We ran r²SCAN, harmonic on intermetallic BaAgHg in P-6m2, #187 and found that its ratio of the lowest phonon gap's upper edge to its lower (1 if there is no gap) by r2SCAN is 1, its zero-point energy by r2SCAN is 12.8 meV per atom and its vibrational entropy at 298 K by r2SCAN is 164.4 J/(mol K). We ran PBEsol+DMFT on AgCuBr6 in R-3 and found that its electronic heat capacity coefficient γ is 5.224 mJ/(mol K²). We ran PBEsol+DMFT on strontium copper nickel phosphide (SrCuNiP2) in F222, #22 (ordered, space group F222) and found that its electronic heat capacity coefficient γ is 4.545 mJ/(mol K²). When barium indium nitride (Ba2InN) in Cmcm, #63 is calculated with r²SCAN+rVV10, the energy above hull is 82 meV/atom, the cohesive energy is 3.57 eV/atom, the states at Fermi level is 0.42 per eV per atom, the unenhanced Sommerfeld coefficient is 4.00 mJ/(mol K²) and the density is 5.68 g/cm³. When nickel antimonide (Ni3Sb) in Pm-3m, #221 is calculated with r²SCAN, quasi-harmonic to first order, at constant pressure, with the electrons' part, if any, the heat capacity at constant pressure at 300 K by r2SCAN is 100.0 J/(mol K). We ran DFT (r2SCAN) on Sc6ReO12 in R-3 and found that its vibrational entropy (50 K) is 13 J/(mol K), its vibrational entropy (100 K) is 65 J/(mol K), its vibrational entropy (200 K) is 203 J/(mol K), its vibrational entropy (298 K) is 331 J/(mol K), its vibrational entropy (600 K) is 614 J/(mol K) and its vibrational entropy (1000 K) is 844 J/(mol K). We ran PET-OMAD-S (machine-learned potential) on A15 Ti3Au and found that its lowest optical phonon at the zone centre (negative if imaginary) is 106.0 cm⁻¹, its mean linear thermal expansion coefficient at 300 K is 10.24 10⁻⁶/K, its mean Grüneisen parameter at 300 K is 1.708, its heat capacity at constant pressure at 300 K is 95.08 J/(mol K) and its entropy at 298.15 K is 125.84 J/(mol K). When Y3CuSiS7 in P63, #173 is calculated with DFT (r2SCAN), the isochoric heat capacity (50 K) is 60 J/(mol K), the isochoric heat capacity (100 K) is 150 J/(mol K), the isochoric heat capacity (200 K) is 235 J/(mol K), the isochoric heat capacity (298 K) is 266 J/(mol K), the isochoric heat capacity (600 K) is 290 J/(mol K) and the isochoric heat capacity (1000 K) is 296 J/(mol K). We ran r²SCAN, harmonic, at constant volume on intermetallic TaNbNi6 in P4/mmm, #123 and found that its harmonic heat capacity at 298 K by r2SCAN is 185.6 J/(mol K). When the (001) facet of silver nickel oxide (AgNiO2) in C2/c, #15 (7.4 Å slab) is calculated with PBEsol+DMFT, the electronic heat capacity coefficient γ is 18.584 mJ/(mol K²). When LaCuBN in P4/nmm is calculated with DFT (r2SCAN), the lowest optical phonon at the zone centre (negative if imaginary) is 108.6 cm⁻¹, the mean linear thermal expansion coefficient at 300 K is 11.15 10⁻⁶/K, the mean Grüneisen parameter at 300 K is 1.800, the heat capacity at constant pressure at 300 K is 85.04 J/(mol K) and the entropy at 298.15 K is 100.44 J/(mol K). When cadmium beryllium selenide (CdBeSe2) in Pna21, #33 is calculated with r²SCAN+rVV10, quasi-harmonic to first order, at constant pressure, with the electrons' part, if any, the heat capacity at constant pressure at 300 K by r2SCAN is 89.2 J/(mol K).